At the r2SCAN+rVV10 level, C₆H₁₄Cl₅MoN₂O₂ [P1̄] shows a cell volume V of 706.2 Å³, a number of formula units Z of 2 and a volume per atom of 11.77 Å³.

According to DFT (PBE), Pt₄GeSi₃ [Pm] has a volume of the unit cell of 126.4 Å³ and a number of formula units Z of 1.

At the r2SCANh level, PbMg₇Hg₈O₁₆ [C2/m] shows a unit-cell volume (64 atoms) of 896.6 Å³ and a volume per atom of 14.01 Å³.

According to mBEEF, Li₂SnGeSe₄ [I4̄2m] (remark: doubtful: it relaxed to a cell whose proportions differ from the given one's by over 8%) has a unit cell volume of 382.0 Å³ and a number of formula units Z of 2.

At the r2SCAN+rVV10 level, SnTi₂S₆ [C2/m] shows a volume of the conventional unit cell of 381.5 Å³ and a number of atoms in the cell of 18.

According to r2SCAN meta-GGA, Ti₅N₆H₂ [R3̄m] has a unit-cell volume (hexagonal axes, 39 atoms) of 353.3 Å³.

According to r2SCAN meta-GGA, CsNbO₃ [P2₁/c] has a unit-cell volume of 759.6 Å³ and a number of atoms in the cell of 40.

According to DFT (PBE), CsLuS₂ [R3̄m] has a unit cell volume (hexagonal axes, Z = 3) of 339.1 Å³.